DFT results

Crystal; Space group; Case; Theory; Remark; Result
hexagonal boron nitride; P63/mmc; interstitial bromine diffusion, -1 charge state; HSE06; -; migration barrier (within the (0 0 1) plane) 0.20 eV
bixbyite yttrium(III) oxide; -; interstitial nickel diffusion, +2 charge state, unpaired electrons: 2; RPA+ on r2SCAN's orbitals; this method missed its lab check; migration barrier (in all three dimensions) 1.20 eV